ordered Mg0.5Zn0.5O (Cm, #8), (001) in-plane biaxial strain of +0.8% / r²SCAN / lattice parameter a 11.84 Å / unit-cell edge length b 3.290 Å / lattice parameter c 7.563 Å / volumetric mass density 4.242 g/cm³ / mean nearest-neighbour (NN) spacing 1.971 Å / distance from zinc to the closest atom in its first coordination shell 1.972 Å
CaPb2S3 (Immm, #71) / HSE / calculated VBM–CBM gap 1.73 eV
YMg7Zn5 (Imm2, #44) / r²SCAN / absorptive part of the interband relative permittivity at 0.5 eV 101 / absorptive part of the interband relative permittivity at 0.75 eV 72 / absorptive part of the interband relative permittivity at 1 eV 48 / absorptive part of the interband relative permittivity at 1.25 eV 50 / absorptive part of the interband relative permittivity at 1.5 eV 50 / absorptive part of the interband relative permittivity at 2 eV 30
Hf3Cu4Ga2 (C2/m, #12) / r²SCAN / real relative permittivity (n² − k²) at 633 nm -2.4 / absorptive part ε_2 of the complex permittivity for 633 nm light 16
CaYbCo4Ge4 (Cmmm, #65) / HSE / calculated VBM–CBM gap 0.00 eV
C4H6Cl4Cu4N4 (P21/c, #14) / r2SCAN+rVV10 / ΔE(VB1–VB2) 0.00 eV
BaNi2In3 (Cmcm, #63) / r²SCAN / absorptive part of the interband relative permittivity at 0.5 eV 77 / absorptive part of the interband relative permittivity at 0.75 eV 35 / absorptive part of the interband relative permittivity at 1 eV 25 / absorptive part of the interband relative permittivity at 1.25 eV 21 / absorptive part of the interband relative permittivity at 1.5 eV 18 / absorptive part of the interband relative permittivity at 2 eV 15
SrAuF4 (I4/mcm) / r2SCAN shifted to the HSE06 gap / n(E ⊥ c) at 589 nm 1.63 / RI at 589 nm (along c) 1.73